DFT results

DFT-r2SCAN predicts that CaCuP (I41md) has a T_vis of a 10 nm film of 28 %, a hyperbolic window width of 0.02 eV and an average interband ε₂ between 800 and 2500 nm of 0.66.
DFT-r2SCAN predicts that AuAg2Sr5 (I4/mcm, No. 140) has a T_vis of a 10 nm film of 49 %, a hyperbolic window width of 0.00 eV and an average interband ε₂ between 800 and 2500 nm of 35.
DFT-r2SCAN gives Ag4Ca2Sr (Immm, No. 71) a T_vis of a 10 nm film of 42 %, a hyperbolic window width of 0.00 eV and an average interband ε₂ between 800 and 2500 nm of 29.
r²SCAN+rVV10 predicts that Sc2PBr2 (P-3m1, No. 164) has a T_vis of a 10 nm film of 59 %, a hyperbolic window width of 1.13 eV and an average interband ε₂ between 800 and 2500 nm of 0.15.
DFT-r2SCAN predicts that Zr2HfN3 (Immm, No. 71) has a T_vis of a 10 nm film of 62 %, a hyperbolic window width of 0.00 eV and an average interband ε₂ between 800 and 2500 nm of 19.
r²SCAN+rVV10 predicts that AlBiSe2 (R-3m, No. 166) has a T_vis of a 10 nm film of 36 %, a hyperbolic window width of 1.28 eV and an average interband ε₂ between 800 and 2500 nm of 0.69.
r²SCAN+rVV10 predicts that Sn2InTe3 (Immm, No. 71) has a T_vis of a 10 nm film of 12 %, a hyperbolic window width of 0.00 eV and an average interband ε₂ between 800 and 2500 nm of 33.
r²SCAN+rVV10 predicts that LaCa4Se5 (I4/mmm, No. 139) has a T_vis of a 10 nm film of 90 %, a hyperbolic window width of 0.47 eV and an average interband ε₂ between 800 and 2500 nm of 3.1.